Computed values

orthorhombic VRh2Pt [No. 40] by r2SCAN -> imaginary part of the interband dielectric function at 0.5 eV 74, imaginary part of the interband dielectric function at 0.75 eV 55, imaginary part of the interband dielectric function at 1 eV 49, imaginary part of the interband dielectric function at 1.25 eV 49, imaginary part of the interband dielectric function at 1.5 eV 56, imaginary part of the interband dielectric function at 2 eV 68
hexagonal MoSeS (molybdenum sulfide selenide) [No. 187] by r2SCAN+rVV10 -> ⟨V_Bader⟩(Mo) 13.1 Å³, ⟨V_Bader⟩(Se) 23.3 Å³, ⟨V_Bader⟩(S) 21.6 Å³
V3Br7Cl [P3m1] by r2SCAN+U+rVV10 -> minimum vanadium–chlorine bond distance d_min 2.51 angstrom, minimum vanadium–bromine bond distance d_min 2.54 angstrom
rhombohedral Al5N2P3 [No. 160] by r2SCAN (remark: doubtful: the gap is so narrow that the bands may be inverted) -> electron effective mass 0.20 mₑ
monoclinic Ta2NiS6 [No. 12] by r2SCAN+rVV10 -> intraband plasma frequency 1.36 eV, root-mean-square Fermi velocity 2.97 ×10⁵ m/s, ρλ 89.9 ×10⁻¹⁶ Ω m², ωp,min 0.20 eV, ωp,max 2.20 eV, ρλ along the most favorable axis 35.9 ×10⁻¹⁶ Ω m²
CsCrSnF6 [Cm] by r2SCAN+U -> calculated minimum direct energy gap 3.72 eV, calculated electronic band gap Eg with SOC included 3.64 eV
orthorhombic AlMo5 [No. 65] by PBEsol -> lowest optical-branch frequency at the BZ center (negative for an imaginary mode) 151.0 cm⁻¹
orthorhombic GeO (germanium monoxide) [No. 31] by HSE06 -> calculated Eg 2.0 eV
orthorhombic Pd2Bi [No. 36] by r2SCAN -> Bader partial charge averaged over Pd sites -0.26 e, Bader partial charge averaged over Bi sites 0.51 e
rhombohedral ordered Mg0.75Zn0.25S0.25Te0.75 [No. 160], on the lattice of Cd3ZnSTe3 by PBEsol -> calculated Eg 1.3 eV
trigonal NaFeAlH6 [No. 149] by r2SCAN -> unit cell dimension a 4.269 angstrom, cell length c 5.062 angstrom
cubic SrSiO3 (strontium metasilicate) [No. 221], interstitial O, in the growth that favours it most by r2SCAN with HSE06 band edges -> energy of defect formation with the Fermi level at the gap centre 4.20 eV
orthorhombic YMnInS3 [No. 62] by r2SCAN+rVV10 -> Bader partial charge averaged over Y sites 2.00 e, Bader partial charge averaged over Mn sites 1.13 e, Bader partial charge averaged over In sites 0.69 e, Bader partial charge averaged over S sites -1.27 e
monoclinic K4Ti3S14 [No. 15], (11-1) face, K termination above S by r2SCAN -> directionally averaged tensile surface stress 0.0 N/m
orthorhombic Cs2SrMgSb2 [No. 72] by r2SCAN+rVV10 -> cell volume per atom 41 Å3/atom
single-layer molybdenum diselenide channel with an a-Nb0.9Si0.1O2.45 dielectric by dielectric-dependent PBE0 (remark: a learned potential made the glass; this method failed its lab check) -> calculated gate dielectric bandgap 5.219 eV
monoclinic La2SeSO6Cl2 [No. 6] by r2SCAN -> static εr 9
orthorhombic SrCaZnP2 [No. 36], at 600 K by r2SCAN -> median phonon MFP for thermal transport 17 nm, median group velocity vg of the heat carriers 2.8 km/s, median lifetime of heat-carrying phonons 5.3 ps
trigonal ordered In0.5Al0.5As0.25Sb0.75 [No. 156], (11-20) face, 6.6 Å film by EV93 -> surface IP 4.8 eV
orthorhombic LuPtAl [No. 62] by r2SCAN -> calculated electronic band gap Eg with SOC included 0.00 eV
α-Bi2Ti4O11 (100) with a cubic lithium selenide (111) overlayer by r2SCAN+rVV10 with HSE06 band edges -> valence band step from Bi2Ti4O11 to Li2Se 1.87 eV, conduction band step from Bi2Ti4O11 to Li2Se 1.99 eV
monoclinic Ca2ZnRhO6 [No. 14] by r2SCAN -> cell volume per atom 11 Å3/atom
rhombohedral PbSnPoSe [No. 160] by r2SCAN+rVV10 -> Se-site Vzz -4.41 ×10²¹ V/m², asymmetry parameter η of the Se EFG tensor 0.00
hexagonal InBi (indium bismuthide) [No. 176] by r2SCAN+rVV10 -> C_abs/V of a small sphere in water (400–700 nm) 9.1 μm²/μm³, C_abs/V of a small sphere in water (700–1350 nm) 2.5 μm²/μm³
AuAlS2 [I-42d] by r2SCAN -> cell volume per atom 21 Å3/atom
rhombohedral MgNiGa6 [No. 166] by r2SCAN -> dip position in the reflection spectrum 630 nm, reflectivity at the bottom of the spectral dip 65 %
ScMgAg [Pnma] by r2SCAN -> minimum magnesium–silver bond distance d_min 2.74 angstrom, minimum scandium–silver bond distance d_min 2.90 angstrom
orthorhombic Li2SiSe3 [No. 44], on the lattice of Li2GeSe3 by HSE06 -> lowest optical-branch frequency at the BZ center (negative for an imaginary mode) 62.64 cm⁻¹
cubic ordered Ta0.5Nb0.5Co2 [No. 216] by r2SCAN -> CIE L* 81, a* 2, CIELAB yellow-blue coordinate b* 2, CIELAB chroma 3
trigonal Gd2CoSiI2 [No. 156] by r2SCAN+rVV10 -> ⟨V_Bader⟩(Gd) 18.1 Å³, ⟨V_Bader⟩(Co) 18.9 Å³, ⟨V_Bader⟩(Si) 21.1 Å³, ⟨V_Bader⟩(I) 43.2 Å³
cubic CaFe4Sb12 [No. 204] by MS2 -> m_spin(Fe) 0.85 Bohr magnetons
rhombohedral P2TeSe6 [No. 146], at 300 K by r2SCAN+rVV10 -> phonon thermal conductivity along the a axis 1.3 W m-1 K-1, lattice thermal conductivity along the b axis 1.3 W m-1 K-1, LTC along the c-axis 0.54 W m-1 K-1